DFT results

Compound; Space group; Case; Method; Remark; Result
RbCuMgF₆; Imma, No. 74; -; r2SCAN meta-GGA; -; energy offset ΔE to the next same-spin valence band 0.15 eV
Ti₃Pb; Pm-3n, No. 223; -; rMS-RPBEl; doubtful: the cells may be in different spin or electronic states, so their differences needn't come from the stated change; near-Fermi-level density of states (DOS, window half-width ≈ 0.4 eV) 1.222 states/eV per atom
TlPbTeI; R3m; -; PET-OMAD-S (machine-learned potential); -; incompressibility 27 GPa
RaEu₂NiO₅; Immm, No. 71; -; r2SCAN+U; -; "electron effective mass mn* (density of states) 16 m_e; effective density of states in the conduction band at 300 K 1.5e+21 cm^-3; energy difference from the first conduction band to the next with the same spin 0.00 eV; mh 1.8 m_e; density of states effective mass of holes 2.1 m_e; valence band effective density of states Nv at 300 K 7.5e+19 cm^-3"
W₂ReS₅Se; Cm, No. 8; nanosheet, 1 layer; r2SCAN+D3(BJ); doubtful; work function φ 4.32 eV
Sm₄Ge₃S₁₂; R3c, No. 161; -; r2SCAN meta-GGA; -; "Sm root mean square displacement (1D RMSD) at 0 K 0.040 Å; Ge root mean square displacement (1D RMSD) at 0 K 0.041 Å; S root mean square displacement (1D RMSD) at 0 K 0.054 Å"
CdBr2; P63mc; holes; r2SCAN+SOC; -; "thermopower S with 1e+18 carriers/cm³ at 300 K 672 μV K⁻¹; thermopower S with 1e+19 carriers/cm³ at 300 K 475 μV K⁻¹; thermopower S with 1e+20 carriers/cm³ at 300 K 292 μV K⁻¹; thermopower S with 1e+21 carriers/cm³ at 300 K 131 μV K⁻¹"
Cu₀.₆₅Ag₀.₃₅InTe₂; I-42d, No. 122; statistically disordered mixed crystal; r2SCAN+rVV10; -; average volume per atom 31.0 Å3/atom